Computed values

With HSE06 hybrid DFT, we obtain for monoclinic AlKSe2 [#15] a unit cell volume (16 atoms) of 495.8 Å³.

Calculations on La5Ir2AuIn2 [P4/mbm] with r2SCAN meta-GGA yield a unit cell volume of 569.0 Å³ and a number of formula units Z of 2.

Calculations on orthorhombic InKOSe [#25] with DFT-LDA yield a unit cell volume of 98.65 Å³, a number of formula units Z of 1 and a volume per atom of 24.66 Å³.

Calculations on Cu3Ag2Sn [Amm2] with DFT (PBEsol) yield a unit cell volume of 178.7 Å³ and a number of atoms in the cell of 12.

Calculations on cubic AlBeMgF7 [#198] with HSE06 hybrid DFT yield a unit cell volume of 549.2 Å³, a number of atoms in the cell of 40 and a volume per atom of 13.73 Å³.

With r2SCAN meta-GGA, we obtain for tetragonal Ga2ZnZr [#123] a unit cell volume (Z = 1) of 66.12 Å³.

With r2SCAN0, we obtain for KBaB5O9 [P21/c] a unit cell volume of 789.1 Å³ and a number of formula units Z of 4.

Calculations on tetragonal ordered Cs0.5Li0.5Cl [#129] with r2SCAN meta-GGA yield a unit cell volume (8 atoms) of 229.4 Å³ and a volume per atom of 28.68 Å³.

Calculations on Y6Bi3TeSe2 [C2/m] with r2SCAN+SOC yield a unit cell volume (24 atoms) of 683.8 Å³.

With r2SCAN meta-GGA, we obtain for trigonal Zn2PdPt3Y2 [#156] a unit cell volume (8 atoms) of 148.3 Å³.

With DFT (PBEsol), we obtain for cubic NiSb [#225] a unit cell volume of 139.1 Å³ and a number of atoms in the cell of 8.

With DFT (PBEsol), we obtain for iridarsenite (IrAs2) [#14] a unit cell volume of 209.2 Å³ and a number of formula units Z of 4.

With r2SCAN meta-GGA, we obtain for rhombohedral HgZr4P6O24 [#148] a unit cell volume (hexagonal axes) of 1541 Å³ and a number of atoms in the cell of 105.

With TPSS, we obtain for tetragonal NbTiGe2As2 [#99] a unit cell volume (Z = 1) of 99.53 Å³ and a volume per atom of 16.59 Å³.

Calculations on rock salt CaS with optB88-vdW yield a unit cell volume (Z = 4) of 185.2 Å³.

With WC, we obtain for tetragonal ordered CdS0.5Se0.5 [#115] a unit cell volume of 210.3 Å³, a number of atoms in the cell of 8 and a volume per atom of 26.28 Å³.

With DFT-LDA, we obtain for cubic Ga6K [#221] a unit cell volume (Z = 1) of 210.9 Å³.

With r2SCAN meta-GGA, we obtain for tetragonal Ir5MnTi4 [#123] a unit cell volume of 148.1 Å³ and a number of formula units Z of 1.

Calculations on Cu2SnS2Se [Cmc21] with DFT (PBEsol) yield a unit cell volume of 495.6 Å³ and a number of formula units Z of 4.

Calculations on cubic TiZrSr2O6 [#225] with WC yield a unit cell volume of 515.6 Å³ and a number of formula units Z of 4.

With HSEsol, we obtain for tetragonal CuLiS [#129] a unit cell volume of 82.14 Å³, a number of formula units Z of 2 and a volume per atom of 13.69 Å³.

Calculations on BaPbF6 [C2/m] with r2SCAN meta-GGA yield a unit cell volume (Z = 4) of 477.8 Å³ and a volume per atom of 14.93 Å³.

With DFT (PBE), we obtain for In3NAs2 [I-4m2] a unit cell volume (12 atoms) of 291.8 Å³ and a volume per atom of 24.31 Å³.

Calculations on tetragonal GaRh2BaAs [#107] with HSE06 hybrid DFT yield a unit cell volume of 211.4 Å³ and a number of atoms in the cell of 10.